Simulation summary

Formula  Space group  System  Method  Remark  Result
Y2SnN2 (yttrium tin nitride)  I4/mmm, no. 139  -  MACE-MPA-0 (machine-learned potential)  doubtful: it relaxed to a cell whose proportions differ from the given one's by over 8%  lowest optical phonon frequency at Γ (imaginary shown as negative) -81.32 cm-1
Ga3 P3 S3 Tl2  Pm, no. 6  lattice parameters set to Tl2In3P3S3 values  HSE06  -  lowest optical phonon frequency at Γ (imaginary shown as negative) 33.10 cm-1
Mn3Ge (manganese germanide)  Fm-3m, no. 225  -  r2SCAN  -  lowest optical phonon frequency at Γ (imaginary shown as negative) 158.2 cm-1
As2 Bi1 Sb1  R3m, no. 160  +0.5% [1-100] uniaxial strain  rVV10  -  lowest optical phonon frequency at Γ (imaginary shown as negative) 37.55 cm-1
Cd3 Hg1 S2 Se2  R3m, no. 160  -  PET-OMat-S (machine-learned potential)  -  lowest optical phonon frequency at Γ (imaginary shown as negative) 23.27 cm-1
Al3Ga2Sb2As3  Cm  +0.5% biaxial strain in the (001) plane  r2SCAN  -  lowest optical phonon frequency at Γ (imaginary shown as negative) 57.32 cm-1
LiAg2Sc3O6 (lithium silver scandium oxide)  C2/m, no. 12  -  PBEsol  -  lowest optical phonon frequency at Γ (imaginary shown as negative) 68.63 cm-1; direction-averaged optical dielectric constant 5.062; mean long-wavelength refractive index 2.250
Ta-Mo compound Ta5Mo  Cmmm, no. 65  -  PET-MAD-S 1.6 (machine-learned potential)  -  lowest optical phonon frequency at Γ (imaginary shown as negative) 74.76 cm-1
Cs2ZnF4  I4/mmm  -  PBEsol  -  lowest optical phonon frequency at Γ (imaginary shown as negative) 60.68 cm-1; direction-averaged optical dielectric constant 2.590; mean long-wavelength refractive index 1.609; ne − no -0.012
KGaTe2  I4/mcm  -  PBEsol  -  lowest optical phonon frequency at Γ (imaginary shown as negative) 56.24 cm-1
Hf-Ti-Mo compound HfTi2Mo  Immm, no. 71  lattice parameters set to HfTi2Cr values  r2SCAN  -  lowest optical phonon frequency at Γ (imaginary shown as negative) 108.7 cm-1
B4 In1 N5  Imm2, no. 44  -  GFN1-xTB (tight binding)  doubtful: it relaxed to a cell whose proportions differ from the given one's by over 8%  lowest optical phonon frequency at Γ (imaginary shown as negative) -424.1 cm-1